Q: What does DFT (PBE) give for rhombohedral Hf4C3N (R-3m, #166)?
A: The unit cell volume (hexagonal axes) is 296.6 Å³ and the number of formula units Z is 3.

Q: What does r2SCAN meta-GGA give for orthorhombic AlWCN (Pnnm, #58)?
A: The conventional cell volume (16 atoms) is 150.1 Å³.

Task: estimate the HSE06 hybrid DFT result for trigonal KRb2Cl3 (P-3m1, #164).
Answer: unit cell volume 211.2 Å³, number of formula units Z 1 and volume per atom 35.19 Å³

Q: What does DFT (PBEsol) give for hexagonal LiK2As (P63/mmc, #194)?
A: The conventional cell volume (8 atoms) is 230.4 Å³.

Task: estimate the r2SCAN+rVV10 result for monoclinic Sn2Li2Se3 (C2/m, #12).
Answer: volume of the conventional unit cell 333.6 Å³ and number of atoms in the cell 14

Q: What does Stillinger-Weber (force field) give for rhombohedral HgS (R3m, #160)?
A: The cell volume V (hexagonal axes, 30 atoms) is 753.8 Å³.

Q: What does r2SCAN meta-GGA give for tetragonal Pt5Si2 (I4/m, #87)?
A: The cell volume (Z = 4) is 441.0 Å³ and the volume per atom is 15.75 Å³.

Task: estimate the r2SCAN meta-GGA result for trigonal Al3ZnY2 (P3m1, #156).
Answer: unit cell volume 124.8 Å³ and number of atoms in the cell 6

Q: What does PBEsol+D3 give for monoclinic GeSiO4 (C2, #5)?
A: The unit cell volume is 344.7 Å³ and the number of formula units Z is 4.

Task: estimate the r2SCAN+rVV10 result for tetragonal Cu2S (P4212, #90).
Answer: volume of the conventional unit cell (Z = 2) 97.56 Å³ and volume per atom 16.26 Å³

Q: What does PET-OMat-S (machine-learned potential) give for MgHg2 (I4/mmm)?
A: The conventional cell volume is 137.3 Å³, the number of atoms in the cell is 6 and the volume per atom is 22.88 Å³.

Q: What does PET-OMat-S (machine-learned potential) give for hexagonal AuPd (P-6m2, #187)?
A: The conventional cell volume is 33.28 Å³ and the number of atoms in the cell is 2.

Q: What does r2SCAN+rVV10 give for ScIn4Cl7 (C2/m)?
A: The conventional cell volume is 684.7 Å³ and the number of formula units Z is 2.

Task: estimate the HSE06 hybrid DFT result for wurtzite-stannite SnZnCu2S4.
Answer: unit cell volume (Z = 2) 323.5 Å³

Q: What does HSE06 hybrid DFT give for rhombohedral ZnSe (R3m, #160)?
A: The unit-cell volume (hexagonal axes) is 555.1 Å³ and the number of atoms in the cell is 24.

Q: What does r2SCAN+rVV10 give for α-As2Te3 (C2/m, #12)?
A: The conventional cell volume (20 atoms) is 585.8 Å³.

Q: What does HISS give for tetragonal SnY2La4SiC2 (I4/mmm, #139)?
A: The unit-cell volume is 523.1 Å³, the number of atoms in the cell is 20 and the volume per atom is 26.16 Å³.

Task: estimate the r2SCAN+rVV10 result for monoclinic Gd4N2Se2S (C2/m, #12).
Answer: volume of the unit cell 406.6 Å³ and number of atoms in the cell 18

Task: estimate the PET-MAD-S 1.6 (machine-learned potential) result for tetragonal Sc4YN5 (I4/m, #87).
Answer: unit cell volume 239.8 Å³ and number of atoms in the cell 20

Q: What does rVV10 give for C26H17I2NO4 (P-1)?
A: The cell volume is 1139 Å³ and the number of atoms in the cell is 100.

Q: What does HSE06 hybrid DFT give for monoclinic PbSi4O9 (C2, #5)?
A: The unit cell volume is 311.7 Å³, the number of formula units Z is 2 and the volume per atom is 11.13 Å³.

Task: estimate the DFT (PBEsol) result for tetragonal Au4ZrMg2Ge (P4/mmm, #123).
Answer: conventional cell volume 143.8 Å³, number of formula units Z 1 and volume per atom 17.98 Å³

Q: What does r2SCAN+D3(BJ)-ATM give for trigonal YCu2ScO4 (P-3m1, #164)?
A: The volume of the unit cell is 111.5 Å³ and the number of formula units Z is 1.

Q: What does r2SCAN meta-GGA give for monoclinic Th5CeN6 (C2/m, #12)?
A: The volume of the conventional unit cell is 412.3 Å³ and the number of formula units Z is 2.

Q: What does r2SCAN meta-GGA give for monoclinic ScBiNa2O4 (P2/m, #10)?
A: The unit cell volume (8 atoms) is 106.7 Å³ and the volume per atom is 13.34 Å³.

Q: What does DFT (PBEsol) give for MoPt2-type Pt2V?
A: The unit-cell volume is 85.02 Å³, the number of atoms in the cell is 6 and the volume per atom is 14.17 Å³.

Q: What does PBE+U give for SrMnF5 (P212121)?
A: The volume of the conventional unit cell is 427.0 Å³ and the number of formula units Z is 4.

Task: estimate the r2SCAN+rVV10 result for orthorhombic SnO (Pmn21, #31).
Answer: volume of the unit cell (Z = 2) 75.52 Å³

Q: What does DFT (PBE) give for Sr3ZrTiO7 (I4mm)?
A: The unit cell volume (Z = 2) is 347.0 Å³.

Q: What does r2SCAN+rVV10 give for orthorhombic ZnGdFrSe3 (Cmcm, #63)?
A: The unit cell volume (Z = 4) is 739.2 Å³.

Task: estimate the r2SCAN meta-GGA result for cubic TiRb2F6.
Answer: volume of the unit cell (Z = 4) 630.4 Å³ and volume per atom 17.51 Å³

Task: estimate the r2SCAN meta-GGA result for rhombohedral MoNb6C6 (R-3, #148).
Answer: unit cell volume (hexagonal axes) 466.0 Å³ and number of atoms in the cell 39